DFT results

CrHf3Se8 in R-3m | r²SCAN+rVV10 | N(EF) with SOC: 0.31 per eV per atom
Al4Se3S3 in Cm, +1% uniaxial strain along [001] | rVV10 | strain energy: 0.615 meV atom⁻¹ | tension-positive uniaxial stress: 0.900 GPa
Ca2Cd3Se4Te in No. 8, [100] axis strained uniaxially by +0.75% | PBEsol | lowest zone-center optical phonon frequency (negative if imaginary): 30.82 cm⁻¹
TaW in No. 65 | r²SCAN | L*: 79 | CIELAB a*: 1 | b*: 3 | chroma (C*ab): 3